- CuNbZn (P-6m2): DFT-PBEsol lowest optical phonon frequency at Γ (imaginary shown as negative) 89.02 cm⁻¹, phonon-limited in-plane resistivity ρab at 300 K 67.40 μΩ cm, c-axis resistivity due to electron-phonon scattering at 300 K 17.77 μΩ cm, e-ph coupling constant 0.646, mean free path of electrons at 300 K 3.249 nm
- RbSbSn (R3m): DFT-PBEsol lowest optical phonon frequency at Γ (imaginary shown as negative) 58.27 cm⁻¹
- FSSr (C2/m): DFT-PBEsol lowest optical phonon frequency at Γ (imaginary shown as negative) 93.89 cm⁻¹, average high-frequency dielectric constant 3.862, direction-averaged n(0) 1.965
- potassium tungstate (K2WO4) (I-42m): HSE12 lowest optical phonon frequency at Γ (imaginary shown as negative) 75.80 cm⁻¹
- Ag2GeMgSe4 (I-42m): PET-OMAD-S (machine-learned potential) lowest optical phonon frequency at Γ (imaginary shown as negative) 31.82 cm⁻¹
- Ag2Al3CuW2 (P4mm): PET-MAD-S 1.6 (machine-learned potential) lowest optical phonon frequency at Γ (imaginary shown as negative) 75.27 cm⁻¹
- CdPb3STe3 (Amm2): DFT-PBEsol lowest optical phonon frequency at Γ (imaginary shown as negative) 30.49 cm⁻¹
- Al2KRbSe4 (Pm): DFT-PBEsol lowest optical phonon frequency at Γ (imaginary shown as negative) 22.19 cm⁻¹, average high-frequency dielectric constant 3.744, direction-averaged n(0) 1.935